{"compound": "Ba₄PbS₅", "space_group": "#79", "method": "r²SCAN+rVV10", "single-crystal elastic constant C16 [GPa]": -13.8}
{"compound": "Rb₂Te₃", "space_group": "#62", "method": "r²SCAN+rVV10", "single-crystal elastic constant C11 [GPa]": 26.3, "single-crystal elastic constant C12 [GPa]": 11.7, "single-crystal elastic constant C13 [GPa]": 15.7, "single-crystal elastic constant C22 [GPa]": 35.1, "single-crystal elastic constant C23 [GPa]": 8.4, "single-crystal elastic constant C33 [GPa]": 17.0}